We ran r²SCAN on LiInMn2Sn2 (space group Imma) (remark: doubtful: two programs disagree under PBEsol; another spin order may be lower) and found that its magnetic moment is 7.78 μB/formula unit. We ran r²SCAN on CsBaScGe2O7 (space group P21/m) and found that its total magnetic moment is 0.00 μB/formula unit. When Sr<sub>2</sub>AlOsO<sub>6</sub> (space group Cmmm, No. 65) is calculated with r²SCAN, the net magnetic moment is 0.00 μB/formula unit. We ran r2SCAN+rVV10 on CaC<sub>2</sub> (calcium acetylide) (space group P-3m1, No. 164) and found that its total spin moment per formula unit is 0.00 μB. When SrAgP (space group P-6m2, No. 187) is calculated with r2SCAN+rVV10, the net moment per formula unit is 0.00 μB. When Hf<sub>3</sub>V<sub>2</sub>Se<sub>8</sub>Te<sub>2</sub> (space group P3m1, No. 156) is calculated with PBE+D3(BJ) (remark: another spin order may be lower), the net magnetic moment is 2.27 μB per formula unit. We ran r2SCAN+rVV10 on TlGa<sub>4</sub>P<sub>5</sub> (space group I-4, No. 82) and found that its net magnetic moment per formula unit is 0.00 μB. We ran LAK on MgNbCo<sub>2</sub> (space group Fm-3m, No. 225) (remark: other calculations of this phase find no net moment) and found that its total magnetic moment is 1.20 μB/formula unit. When Li<sub>3</sub>TbBi<sub>2</sub> (space group P-3m1, No. 164) is calculated with HSE06 (remark: other calculations of this phase find no net moment), the net moment is 6.0 μB/formula unit. When Ho-211 (BaHo<sub>2</sub>CuO<sub>5</sub>) is calculated with revPBE+D3 (remark: in its own antiferromagnetic order; 4f moments left out), the total magnetic moment per formula unit is 0.00 μB. When LiBeOF (space group P-3m1, No. 164) is calculated with r²SCAN, the net moment per formula unit is 0.00 μB. We ran OFR2 on Bi<sub>2</sub>FeScO<sub>6</sub> (space group P4/mmm, No. 123) (remark: another spin order may be lower) and found that its net moment is 1.85 μB per formula unit. When LiZnBO<sub>3</sub> (space group P-6, No. 174) is calculated with r²SCAN, the total spin moment is 0.00 μB per formula unit. We ran HSE06 on MoZn<sub>4</sub> (space group Im-3m, No. 229) (remark: another spin order may be lower) and found that its total spin moment per formula unit is 3.78 μB. When Sr<sub>2</sub>F<sub>5</sub> (space group Ibam, No. 72) is calculated with r²SCAN, the magnetic moment per formula unit is 1.00 μB. We ran r2SCAN+rVV10 on KZnBi (space group P6<sub>3</sub>/mmc, No. 194) and found that its magnetic moment is 0.00 μB/formula unit. We ran PBE+U on Na<sub>2</sub>Li<sub>3</sub>NiF<sub>8</sub> (space group C2/m, No. 12) (remark: another spin order may be lower) and found that its net magnetic moment is 3.00 μB per formula unit. When FeMnCo<sub>2</sub>Pt<sub>8</sub> (space group P-31m, No. 162) is calculated with GGA-PBEsol (remark: another spin order may be lower), the net magnetic moment is 12.63 μB/formula unit. When ScCo<sub>2</sub>B<sub>2</sub> (space group I4/mmm, No. 139) is calculated with r²SCAN, the net magnetic moment per formula unit is 0.00 μB. When CuFe3PtNi (space group Pm) is calculated with LAK (remark: another spin order may be lower), the total magnetic moment per formula unit is 9.79 μB. When NiPd<sub>14</sub>Au (space group Amm2, No. 38) is calculated with r²SCAN, the magnetic moment per formula unit is 6.26 μB. When SrCuMnSe<sub>3</sub> (space group P2<sub>1</sub>/m, No. 11) is calculated with r²SCAN, the magnetic moment per formula unit is 4.06 μB. When K<sub>2</sub>WO<sub>3</sub> (space group Immm, No. 71) is calculated with r2SCAN+rVV10, the magnetic moment per formula unit is 0.00 μB. We ran GGA-PBEsol on MnIrPtAl (space group F-43m, No. 216) (remark: another spin order may be lower) and found that its net moment is 4.41 μB per formula unit. When GeO<sub>2</sub> (germanium oxide) (space group Pa-3, No. 205) is calculated with r²SCAN, the total magnetic moment is 0.00 μB/formula unit. We ran r²SCAN on AgMg<sub>5</sub>O<sub>6</sub> (space group C2/m, No. 12) and found that its net moment per formula unit is 0.00 μB. We ran r²SCAN on Sc<sub>2</sub>WN<sub>4</sub> (space group R-3, No. 148) and found that its net magnetic moment is 0.00 μB/formula unit. We ran r2SCAN+rVV10 on KCd<sub>2</sub>Zn<sub>2</sub>Sb<sub>3</sub> (space group P6<sub>3</sub>/mmc, No. 194) and found that its net moment is 0.00 μB/formula unit. When Ho8Cr7O28(NO4) (space group I222) is calculated with HSEsol (remark: 4f moments left out; the magnetic order is undecided), the total spin moment per formula unit is 7.00 μB. We ran r²SCAN on Na<sub>8</sub>Ga<sub>26</sub>N<sub>25</sub> (space group P3m1, No. 156) and found that its total spin moment is 0.00 μB per formula unit. When fayalite (ferrous orthosilicate) is calculated with r2SCAN+U, the total magnetic moment is 0.00 μB/formula unit. We ran GGA-PBE on TiCoSn (space group F-43m) and found that its magnetic moment is 0.82 μB per formula unit.